crystal & space group & case & method & result \\
\hline
beta-Ga₂O₃ & C2/m & Li substitutional on Ga adjacent to a S substitutional on O & DFT-HSE06 & pair binding energy (energy cost of separating the pair) for Li_Ga× + S_O•• ⇌ (Li_Ga-S_O)•• 4.23 eV; pair binding energy (energy cost of separating the pair) for Li_Ga′′ + S_O•• ⇌ (Li_Ga-S_O)× 2.29 eV; pair binding energy (energy cost of separating the pair) for Li_Ga′′ + S_O× ⇌ (Li_Ga-S_O)′′ 0.32 eV \\
quartz (SiO₂) & P3₂21 & O vacancy adjacent to an O vacancy & PBE0 & pair binding energy (energy cost of separating the pair) for V_O× + V_O× ⇌ (V_O-V_O)× 0.18 eV; pair binding energy (energy cost of separating the pair) for V_O′ + V_O× ⇌ (V_O-V_O)′ 0.60 eV \\
monoclinic HfO₂ & P2₁/c & Ba substitutional on Hf adjacent to a Ca substitutional on Hf & DFT-HSE06 & pair binding energy (energy cost of separating the pair) for Fermi level in the middle of the gap -0.54 eV; pair binding energy (energy cost of separating the pair) for Fermi level at the conduction band minimum -0.54 eV \\